When Fe3Co (space group P21/m) is calculated with r2SCAN, the electrons per atom (filled shells, Fe 3d) is 6.8, the band centre from the Fermi level (filled shells, Fe 3d) is -2.46 eV, the electrons per atom (filled shells, Co 3d) is 7.7 and the band centre from the Fermi level (filled shells, Co 3d) is -2.97 eV.
We ran r2SCAN on BiLaSrBaO₆ (space group Pc) and found that its electrons per atom (filled shells, Bi 6s) is 1.0, its band centre from the valence band top (filled shells, Bi 6s) is -7.93 eV, its electrons per atom (filled shells, Bi 6p) is 1.1, its band centre from the valence band top (filled shells, Bi 6p) is -3.28 eV, its electrons per atom (filled shells, O 2p) is 5.1 and its band centre from the valence band top (filled shells, O 2p) is -1.23 eV.
When CoLiCsI₄ (space group P2₁/m) is calculated with r2SCAN+U+rVV10, the electrons per atom (filled shells, Cs 5p) is 6.0, the band centre from the valence band top (filled shells, Cs 5p) is -7.96 eV, the electrons per atom (filled shells, Co 3d) is 7.3, the band centre from the valence band top (filled shells, Co 3d) is -4.07 eV, the electrons per atom (filled shells, I 5p) is 5.6 and the band centre from the valence band top (filled shells, I 5p) is -1.77 eV.
We ran r2SCAN on Zn₃Pd₁₃ (space group Amm2) and found that its electrons per atom (filled shells, Pd 4d) is 9.4, its band centre from the Fermi level (filled shells, Pd 4d) is -2.52 eV, its electrons per atom (filled shells, Zn 3d) is 10 and its band centre from the Fermi level (filled shells, Zn 3d) is -6.95 eV.
We ran r2SCAN on CuNa₅O₄ (space group P4/nmm) and found that its electrons per atom (filled shells, Cu 3d) is 9.0, its band centre from the valence band top (filled shells, Cu 3d) is -3.63 eV, its electrons per atom (filled shells, O 2p) is 5.2 and its band centre from the valence band top (filled shells, O 2p) is -1.90 eV.
We ran r2SCAN on Zn₂Au₄Pu₃ (space group C2/m) and found that its electrons per atom (filled shells, Zn 3d) is 9.9 and its band centre from the Fermi level (filled shells, Zn 3d) is -7.50 eV.
We ran r2SCAN on Ir₆WV₃ (space group P2₁/m) and found that its electrons per atom (filled shells, V 3d) is 3.9, its band centre from the Fermi level (filled shells, V 3d) is -2.10 eV, its electrons per atom (filled shells, W 5d) is 5.0, its band centre from the Fermi level (filled shells, W 5d) is -3.02 eV, its electrons per atom (filled shells, Ir 5d) is 7.9 and its band centre from the Fermi level (filled shells, Ir 5d) is -3.60 eV.
When GaAgCuSc (space group F4̄3m) is calculated with r2SCAN, the electrons per atom (filled shells, Ga 4s) is 1.3, the band centre from the Fermi level (filled shells, Ga 4s) is -6.89 eV, the electrons per atom (filled shells, Ga 4p) is 2.9 and the band centre from the Fermi level (filled shells, Ga 4p) is -2.91 eV.
We ran r2SCAN on FeCo3Ga2 (space group P4/mmm) and found that its electrons per atom (filled shells, Fe 3d) is 6.6, its band centre from the Fermi level (filled shells, Fe 3d) is -3.45 eV, its electrons per atom (filled shells, Co 3d) is 7.9, its band centre from the Fermi level (filled shells, Co 3d) is -2.18 eV, its electrons per atom (filled shells, Ga 4s) is 1.1 and its band centre from the Fermi level (filled shells, Ga 4s) is -7.77 eV.
We ran r2SCAN on In₄IrCa (space group Pmma) and found that its electrons per atom (filled shells, Ir 5d) is 8.2, its band centre from the Fermi level (filled shells, Ir 5d) is -2.63 eV, its electrons per atom (filled shells, In 5s) is 1.1, its band centre from the Fermi level (filled shells, In 5s) is -5.75 eV, its electrons per atom (filled shells, In 5p) is 2.2 and its band centre from the Fermi level (filled shells, In 5p) is -3.18 eV.
We ran r2SCAN+rVV10 on C₁₀H₁₄N₄O₂ (space group Cc) and found that its electrons per atom (filled shells, C 2p) is 2.7, its band centre from the valence band top (filled shells, C 2p) is -5.22 eV, its electrons per atom (filled shells, H 1s) is 0.6, its band centre from the valence band top (filled shells, H 1s) is -5.89 eV, its electrons per atom (filled shells, O 2p) is 4.7 and its band centre from the valence band top (filled shells, O 2p) is -3.98 eV.
When Y₈As₄PSe₃ (space group R3̄m) is calculated with r2SCAN, the electrons per atom (filled shells, Y 4d) is 2.0, the electrons per atom (filled shells, As 4s) is 1.5, the band centre from the Fermi level (filled shells, As 4s) is -11.37 eV, the electrons per atom (filled shells, As 4p) is 4.0, the band centre from the Fermi level (filled shells, As 4p) is -3.23 eV and the electrons per atom (filled shells, P 3p) is 4.0.
We ran r2SCAN on Gd3(BO3)2F3 (space group C2/c) and found that its electrons per atom (filled shells, Gd 5d) is 1.0, its band centre from the valence band top (filled shells, Gd 5d) is -3.26 eV, its electrons per atom (filled shells, Gd 4f) is 7.1, its band centre from the valence band top (filled shells, Gd 4f) is -2.33 eV, its electrons per atom (filled shells, B 2p) is 1.0 and its band centre from the valence band top (filled shells, B 2p) is -4.47 eV.
We ran r2SCAN+U on PuCd₃Tl₂F₁₂ (space group R3̄m) and found that its electrons per atom (filled shells, Tl 6s) is 1.9, its band centre from the valence band top (filled shells, Tl 6s) is -2.66 eV, its electrons per atom (filled shells, Tl 6p) is 0.4, its band centre from the valence band top (filled shells, Tl 6p) is -2.41 eV, its electrons per atom (filled shells, Cd 4d) is 9.9 and its band centre from the valence band top (filled shells, Cd 4d) is -5.42 eV.
When GdThTe4 (space group Imm2) is calculated with r2SCAN+rVV10, the electrons per atom (filled shells, Te 5s) is 1.7, the band centre from the Fermi level (filled shells, Te 5s) is -11.33 eV, the electrons per atom (filled shells, Te 5p) is 4.3 and the band centre from the Fermi level (filled shells, Te 5p) is -2.97 eV.
We ran r2SCAN+rVV10 on C3H5F5N2Ti (space group P-1) and found that its electrons per atom (filled shells, Ti 3d) is 1.7, its band centre from the valence band top (filled shells, Ti 3d) is -5.05 eV, its electrons per atom (filled shells, C 2p) is 2.7, its band centre from the valence band top (filled shells, C 2p) is -4.90 eV, its electrons per atom (filled shells, N 2p) is 3.6 and its band centre from the valence band top (filled shells, N 2p) is -6.26 eV.
When GaAuAg (space group P6̄m2) is calculated with r2SCAN, the electrons per atom (filled shells, Ag 4d) is 9.8, the band centre from the Fermi level (filled shells, Ag 4d) is -5.05 eV, the electrons per atom (filled shells, Au 5d) is 9.6, the band centre from the Fermi level (filled shells, Au 5d) is -5.15 eV, the electrons per atom (filled shells, Ga 4s) is 1.4 and the band centre from the Fermi level (filled shells, Ga 4s) is -6.61 eV.
When Al₂Pt₃NiY₂ (space group P3m1) is calculated with r2SCAN, the electrons per atom (filled shells, Al 3p) is 2.2 and the band centre from the Fermi level (filled shells, Al 3p) is -3.44 eV.
We ran r2SCAN on InRuScY (space group P4mm) and found that its electrons per atom (filled shells, In 5s) is 1.2, its band centre from the Fermi level (filled shells, In 5s) is -5.73 eV, its electrons per atom (filled shells, In 5p) is 2.3 and its band centre from the Fermi level (filled shells, In 5p) is -2.23 eV.
We ran r2SCAN on cubic Laves phase Pt₂Y and found that its electrons per atom (filled shells, Y 4d) is 2.1, its band centre from the Fermi level (filled shells, Y 4d) is -3.14 eV, its electrons per atom (filled shells, Pt 5d) is 8.9 and its band centre from the Fermi level (filled shells, Pt 5d) is -3.68 eV.
When GaNiIr₂ (space group P4/mmm) is calculated with r2SCAN, the electrons per atom (filled shells, Ga 4p) is 2.3 and the band centre from the Fermi level (filled shells, Ga 4p) is -5.17 eV.
When NiCr2O4 (space group I41/amd) is calculated with r2SCAN+U, the electrons per atom (filled shells, Ni 3d) is 8.1, the band centre from the valence band top (filled shells, Ni 3d) is -3.85 eV, the electrons per atom (filled shells, Cr 3d) is 4.1, the band centre from the valence band top (filled shells, Cr 3d) is -2.52 eV, the electrons per atom (filled shells, O 2p) is 5.1 and the band centre from the valence band top (filled shells, O 2p) is -4.12 eV.
We ran r2SCAN on AuSb₂O₆ (space group P2₁/c) and found that its electrons per atom (filled shells, O 2p) is 5.0 and its band centre from the Fermi level (filled shells, O 2p) is -4.41 eV.
When InBi₃Na₄Te₈ (space group R3̄m) is calculated with r2SCAN+rVV10, the electrons per atom (filled shells, Bi 6s) is 2.0, the band centre from the valence band top (filled shells, Bi 6s) is -10.23 eV, the electrons per atom (filled shells, Bi 6p) is 2.5, the electrons per atom (filled shells, In 5s) is 1.1, the band centre from the valence band top (filled shells, In 5s) is -5.30 eV and the electrons per atom (filled shells, In 5p) is 1.7.
We ran r2SCAN on GaZn₂Ir₂ (space group P4/mbm) and found that its electrons per atom (filled shells, Ir 5d) is 8.4, its band centre from the Fermi level (filled shells, Ir 5d) is -3.16 eV, its electrons per atom (filled shells, Zn 3d) is 10, its band centre from the Fermi level (filled shells, Zn 3d) is -7.51 eV, its electrons per atom (filled shells, Ga 4s) is 1.3 and its band centre from the Fermi level (filled shells, Ga 4s) is -7.74 eV.
We ran r2SCAN on sodium yttrium sulfate (space group P2₁/m) and found that its electrons per atom (filled shells, Y 4d) is 1.1, its band centre from the valence band top (filled shells, Y 4d) is -4.06 eV, its electrons per atom (filled shells, S 3p) is 1.2, its band centre from the valence band top (filled shells, S 3p) is -6.26 eV, its electrons per atom (filled shells, O 2p) is 4.9 and its band centre from the valence band top (filled shells, O 2p) is -2.94 eV.
We ran r2SCAN+U on MgCo5(P2O7)4 (space group P-1) and found that its electrons per atom (filled shells, Co 3d) is 6.9, its band centre from the valence band top (filled shells, Co 3d) is -4.77 eV, its electrons per atom (filled shells, P 3p) is 1.1, its band centre from the valence band top (filled shells, P 3p) is -6.21 eV, its electrons per atom (filled shells, O 2p) is 5.1 and its band centre from the valence band top (filled shells, O 2p) is -3.83 eV.
When PuCsF₅ (space group C2/c) is calculated with r2SCAN+U, the electrons per atom (filled shells, F 2p) is 5.5 and the band centre from the valence band top (filled shells, F 2p) is -3.08 eV.
We ran r2SCAN on AgNi₃La₂Si₄ (space group P4̄m2) and found that its electrons per atom (filled shells, La 5d) is 2.4, its band centre from the Fermi level (filled shells, La 5d) is -2.78 eV, its electrons per atom (filled shells, La 4f) is 0.2, its band centre from the Fermi level (filled shells, La 4f) is -1.96 eV, its electrons per atom (filled shells, Ni 3d) is 8.8 and its band centre from the Fermi level (filled shells, Ni 3d) is -2.08 eV.
When HfRuPdGa (space group I-4m2) is calculated with r2SCAN, the electrons per atom (filled shells, Ga 4s) is 1.1, the band centre from the Fermi level (filled shells, Ga 4s) is -7.30 eV, the electrons per atom (filled shells, Ga 4p) is 2.3 and the band centre from the Fermi level (filled shells, Ga 4p) is -3.64 eV.
When Al₂Pd₂NiMnTi₂ (space group P4̄m2) is calculated with r2SCAN, the electrons per atom (filled shells, Ti 3d) is 2.8, the band centre from the Fermi level (filled shells, Ti 3d) is -2.50 eV, the electrons per atom (filled shells, Mn 3d) is 6.1, the band centre from the Fermi level (filled shells, Mn 3d) is -1.43 eV, the electrons per atom (filled shells, Ni 3d) is 8.9 and the band centre from the Fermi level (filled shells, Ni 3d) is -2.10 eV.
When SnSc₇S₅ (space group Cmcm) is calculated with r2SCAN, the electrons per atom (filled shells, S 3p) is 4.8 and the band centre from the Fermi level (filled shells, S 3p) is -5.56 eV.